r2SCAN meta-GGA run on Ag₃CuF₆ [P2₁/c] finished: shear modulus = 11 GPa, Young modulus = 31 GPa
r2SCAN meta-GGA run on BaCa3 [Fm-3m] finished: shear modulus = 8.8 GPa, Young modulus = 22.0 GPa, Poisson's ratio σ = 0.24, crystallographic density D_x = 2.25 g/cm3, bulk modulus = 14.3 GPa, universal anisotropy index A^U = 2.2
r2SCAN meta-GGA run on Ni₂Rh₃V₃ [Pmmm] finished: shear modulus = 115 GPa, Young modulus = 298 GPa, Poisson's ratio σ = 0.29, crystallographic density D_x = 9.55 g/cm3, bulk modulus = 237 GPa, universal anisotropy index A^U = 0.92
r2SCAN meta-GGA run on CaLaMg2Ge2 [P-3m1] finished: shear modulus = 39.2 GPa, Young modulus = 94.3 GPa, Poisson's ratio σ = 0.20, crystallographic density D_x = 4.34 g/cm3, bulk modulus = 49.0 GPa, universal anisotropy index A^U = 1.3